First-principles data

## EuI₂ in P2₁/c, no. 14
r2SCAN+rVV10 results
μ_Eu: 6.94 Bohr magnetons

## Cr(HSeO3)(SeO3)·2H2O in Pc
r2SCAN+U+rVV10 results
μ_Cr: 2.41 Bohr magnetons

## Ce₂USe₅ in Pnma, no. 62
r2SCAN+rVV10 results
μ_Ce: 1.01 Bohr magnetons
μ_U: 1.95 Bohr magnetons

## Tl₃PaPu₂Se₆ in C2/m, no. 12
r2SCAN+rVV10 results
μ_Pa: 1.07 Bohr magnetons
μ_Pu: 5.09 Bohr magnetons

## VP₄O₁₂ in Pbcn, no. 60
r2SCAN+U results
μ_V: 0.81 Bohr magnetons

## Mg₂Mn₃O₈ in R3̄m, no. 166
r2SCAN+U results
μ_Mn: 2.64 Bohr magnetons

## Ta6NbCo6 in R-3m
DFT (r2SCAN) results
μ_Nb: -0.03 Bohr magnetons

## PuCl2 in P-3m1
r2SCAN+rVV10 results
μ_Pu: 5.12 Bohr magnetons

## V₅CrMn₄ in P4/mmm, no. 123
DFT (r2SCAN) results
μ_Cr: 1.78 Bohr magnetons

## Sc₂Ni₄GaGe₃ in P4̄m2, no. 115
DFT (r2SCAN) results
μ_Sc: 0.03 Bohr magnetons

## Hf₂WB₆ in P6/mmm, no. 191
DFT (r2SCAN) results
μ_W: 0.30 Bohr magnetons

## GdPtCrO6 in P-31c
DFT (r2SCAN) results
μ_Gd: 6.86 Bohr magnetons
μ_Pt: -0.14 Bohr magnetons
μ_Cr: 1.38 Bohr magnetons
μ_O: -0.08 Bohr magnetons

## MgPuF₆ in C2/m, no. 12
r2SCAN+U results
μ_Pu: 3.50 Bohr magnetons

## Ba₃PaTi₂O₉ in P3̄m1, no. 164
DFT (r2SCAN) results
μ_Pa: 0.04 Bohr magnetons
μ_Ti: 0.34 Bohr magnetons

## Ca6RhSb2 in P-62m
r2SCAN+rVV10 results
μ_Rh: -0.20 Bohr magnetons
μ_Sb: 0.04 Bohr magnetons

## C₈H₂₂CeCl₃O₃ in P1̄, no. 2
r2SCAN+rVV10 results
μ_Ce: 0.96 Bohr magnetons

## CaEuAu₂Ge₂ in Imm2, no. 44
DFT (r2SCAN) results
μ_Eu: 6.82 Bohr magnetons

## Cs₂KCmCl₆ in Fm3̄m, no. 225
r2SCAN+rVV10 results
magnetic moment per Cm site: 6.65 Bohr magnetons

## Rh₅Pt₁₂Ag in C2/m, no. 12
DFT (r2SCAN) results
μ_Ag: 0.04 Bohr magnetons

## CeEuAu2 in P21/m
DFT (r2SCAN) results
μ_Ce: 1.09 Bohr magnetons
μ_Eu: 6.84 Bohr magnetons

## MgNiMnF6 in P-31c
r2SCAN+U results
μ_Ni: -1.74 Bohr magnetons
μ_Mn: 4.31 Bohr magnetons

## Nb₂Fe₅GeB₂ in P4/mbm, no. 127
DFT (r2SCAN) results
μ_Nb: -0.03 Bohr magnetons

## Ca₂RhO₄ in Pbam, no. 55
DFT (r2SCAN) results
μ_Rh: 0.53 Bohr magnetons

## Hf₃Fe₈Zn in R3m, no. 160
DFT (r2SCAN) results
μ_Zn: -0.11 Bohr magnetons